DFT results

## orthorhombic Zr2MoO6F2 (Cmm2)
HSE06 results
computed band gap: 3.01 eV